DFT results

* hexagonal CsAlF4 [P-62m, hexagonal]: r2SCAN+rVV10 cell volume (Z = 3) 281.2 Å³, volume per atom 15.62 Å³
* monoclinic Ca2LaYGa4Si4 [C2/m, monoclinic]: DFT-r2SCAN cell volume 515.8 Å³, number of formula units Z 2